DFT results

BiZn₃I₃ in No. 6 was studied in DFT-r2SCAN, where its mean distance from the Bi site to its 4 nearest neighbours equals 2.624 Å.